Simulation summary

## RhAu2Zn3 in P4/mmm
r2SCAN results
V/N: 14.8 Å³/atom

## AgCrIrO6 in P-31c
r2SCAN results
V/N: 11.4 Å³/atom